| Crystal | Space group | Functional | Result |
|---|---|---|---|
| NaVOF4 | P21/c | r2SCAN | principal component of the electric field gradient at the sodium site 0.64 ×10²¹ V/m²; EFG asymmetry parameter η at the Na site 0.92; magnitude of e²qQ/h at the Na site 1.61 MHz; highest zero-field quadrupole resonance frequency of the Na nuclei 0.910 MHz; principal component of the electric field gradient at the vanadium site 1.22 ×10²¹ V/m²; EFG asymmetry parameter η at the V site 0.99 |
| IrBa2F8 | C2/m | r2SCAN | principal component of the electric field gradient at the barium site 13.5 ×10²¹ V/m²; EFG asymmetry parameter η at the Ba site 0.13; magnitude of e²qQ/h at the Ba site 77.2 MHz; highest zero-field quadrupole resonance frequency of the Ba nuclei 38.7 MHz |
| TlInS2 | R-3m | r2SCAN | principal component of the electric field gradient at the sulfur site -0.99 ×10²¹ V/m²; EFG asymmetry parameter η at the S site 0.00; magnitude of e²qQ/h at the S site 1.67 MHz; highest zero-field quadrupole resonance frequency of the S nuclei 0.833 MHz |
| Ti4Fe3Pd | P4/mmm | r2SCAN | principal component of the electric field gradient at the titanium site -0.54 ×10²¹ V/m²; EFG asymmetry parameter η at the Ti site 0.70; magnitude of e²qQ/h at the Ti site 3.25 MHz; highest zero-field quadrupole resonance frequency of the Ti nuclei 0.659 MHz; principal component of the electric field gradient at the palladium site 0.45 ×10²¹ V/m²; EFG asymmetry parameter η at the Pd site 0.00 |
| SnAlSr2 | P21/m | r2SCAN | principal component of the electric field gradient at the aluminum site 0.74 ×10²¹ V/m²; EFG asymmetry parameter η at the Al site 0.61; magnitude of e²qQ/h at the Al site 2.63 MHz; highest zero-field quadrupole resonance frequency of the Al nuclei 0.742 MHz; principal component of the electric field gradient at the tin site 2.43 ×10²¹ V/m²; EFG asymmetry parameter η at the Sn site 0.65 |
| UBr2Cl2 | C2/m | r2SCAN+rVV10 | principal component of the electric field gradient at the chlorine site 4.65 ×10²¹ V/m²; EFG asymmetry parameter η at the Cl site 0.70; magnitude of e²qQ/h at the Cl site 9.19 MHz; highest zero-field quadrupole resonance frequency of the Cl nuclei 4.95 MHz |
| MnTaSi | Pnma | r2SCAN | principal component of the electric field gradient at the tantalum site -7.00 ×10²¹ V/m²; EFG asymmetry parameter η at the Ta site 0.47; magnitude of e²qQ/h at the Ta site 536 MHz; highest zero-field quadrupole resonance frequency of the Ta nuclei 112 MHz; principal component of the electric field gradient at the manganese site -1.45 ×10²¹ V/m²; EFG asymmetry parameter η at the Mn site 0.54 |
| α-Sr2CrO4 | I4/mmm | r2SCAN+U | principal component of the electric field gradient at the strontium site -3.10 ×10²¹ V/m²; EFG asymmetry parameter η at the Sr site 0.65; magnitude of e²qQ/h at the Sr site 22.8 MHz; highest zero-field quadrupole resonance frequency of the Sr nuclei 3.67 MHz; principal component of the electric field gradient at the chromium site -8.47 ×10²¹ V/m²; EFG asymmetry parameter η at the Cr site 0.42 |
| In3AgTi2 | P4/mmm | r2SCAN | principal component of the electric field gradient at the titanium site 3.43 ×10²¹ V/m²; EFG asymmetry parameter η at the Ti site 0.00; magnitude of e²qQ/h at the Ti site 20.5 MHz; highest zero-field quadrupole resonance frequency of the Ti nuclei 4.39 MHz; principal component of the electric field gradient at the silver site 1.29 ×10²¹ V/m²; EFG asymmetry parameter η at the Ag site 0.00 |
| Sc7SbS5 | Cmcm | r2SCAN | principal component of the electric field gradient at the antimony site -11.0 ×10²¹ V/m²; EFG asymmetry parameter η at the Sb site 0.71; magnitude of e²qQ/h at the Sb site 145 MHz; highest zero-field quadrupole resonance frequency of the Sb nuclei 40.2 MHz |
| La2CoF8 | C2/m | r2SCAN+U | principal component of the electric field gradient at the lanthanum site -8.52 ×10²¹ V/m²; EFG asymmetry parameter η at the La site 0.93; magnitude of e²qQ/h at the La site 42.4 MHz; highest zero-field quadrupole resonance frequency of the La nuclei 8.25 MHz; principal component of the electric field gradient at the cobalt site -9.39 ×10²¹ V/m²; EFG asymmetry parameter η at the Co site 0.51 |
| InCdPS | R3m | r2SCAN+rVV10 | principal component of the electric field gradient at the cadmium site -6.59 ×10²¹ V/m²; EFG asymmetry parameter η at the Cd site 0.00; principal component of the electric field gradient at the indium site 9.56 ×10²¹ V/m²; EFG asymmetry parameter η at the In site 0.00; magnitude of e²qQ/h at the In site 178 MHz; highest zero-field quadrupole resonance frequency of the In nuclei 29.7 MHz |